Calculated properties

[r2SCAN meta-GGA] GaNiRhTi [I-4m2]: unscreened Drude plasma energy = 2.09 eV, lowest bare plasma energy over all polarisations = 1.64 eV, lowest plasmon frequency = 15.31 eV, fraction of incident sunlight absorbed by an opaque specimen = 45 %, T_vis of a 10 nm film = 15 %, hyperbolic spectral bandwidth Δ(ħω) = 0.00 eV
[r2SCAN meta-GGA] CuNiS2 [Pmn21]: unscreened Drude plasma energy = 2.46 eV, lowest bare plasma energy over all polarisations = 1.64 eV, lowest plasmon frequency = 3.19 eV, width of the transparency window above the plasmon = 0.00 eV, −Re(ε)/Im(ε) at a wavelength of 633 nm = 0.41, fraction of incident sunlight absorbed by an opaque specimen = 45 %